Calculations on CuMnCl4 [C2/c] with DFT-r2SCAN yield a cell volume of 547.9 Å³ and a number of formula units Z of 4.

Calculations on trigonal Li5TlS4 [P-3m1, #164] with DFT-r2SCAN yield a cell volume (Z = 2) of 374.6 Å³.

With HSE12s, we obtain for LaCo2Pt3 [Cmmm] a cell volume of 218.4 Å³ and a number of atoms in the cell of 12.

Calculations on Co3NiSi4 [R3] with CHGNet 0.3.0 (machine-learned potential) yield a cell volume (hexagonal axes, 24 atoms) of 264.2 Å³ and a volume per atom of 11.01 Å³.

With DFT-PBEsol, we obtain for anti-CdI2-type Ti2O [P-3m1, #164] a cell volume of 35.72 Å³ and a number of formula units Z of 1.

With r2SCAN+rVV10, we obtain for orthorhombic TiSnS3 [Pnma, #62] a cell volume (Z = 4) of 429.4 Å³ and a volume per atom of 21.47 Å³.

With r2SCAN+D3(BJ), we obtain for H4NBr phase III a cell volume of 128.4 Å³ and a number of atoms in the cell of 12.

Calculations on rhombohedral YHf3Fe8 [R3m, #160] with DFT-r2SCAN yield a cell volume (hexagonal axes, 36 atoms) of 539.3 Å³ and a volume per atom of 14.98 Å³.

With MACE-MPA-0 (machine-learned potential), we obtain for orthorhombic InGa3AsSb3 [Amm2, #38] a cell volume (16 atoms) of 476.5 Å³ and a volume per atom of 29.78 Å³.

Calculations on rhombohedral Hf2CP [R-3m, #166] with PET-OMAD-S (machine-learned potential) yield a cell volume (hexagonal axes, 12 atoms) of 176.5 Å³.

Calculations on monoclinic PbCdSn2S4 [P2/m, #10] with PET-OMAD-S (machine-learned potential) yield a cell volume of 185.2 Å³ and a number of atoms in the cell of 8.

With SevenNet-l3i5 (machine-learned potential), we obtain for tetragonal Al4Nb7Mo [I4/mmm, #139] (remark: doubtful: it relaxed to a cell whose proportions differ from the given one's by over 8%) a cell volume of 414.3 Å³ and a number of atoms in the cell of 24.

With EAM (force field), we obtain for tetragonal W5Mo [P4/mmm, #123] a cell volume of 95.21 Å³, a number of atoms in the cell of 6 and a volume per atom of 15.87 Å³.

Calculations on tetragonal Ti4IrRh [P4/mmm, #123] with DFT-PBEsol yield a cell volume of 89.24 Å³, a number of formula units Z of 1 and a volume per atom of 14.87 Å³.

Calculations on PdAlSn [F-43m] with optB88-vdW yield a cell volume of 242.6 Å³ and a number of formula units Z of 4.

With DFT-r2SCAN, we obtain for rhombohedral La3YSn4O14 [R-3m, #166] a cell volume (hexagonal axes, Z = 3) of 904.9 Å³ and a volume per atom of 13.71 Å³.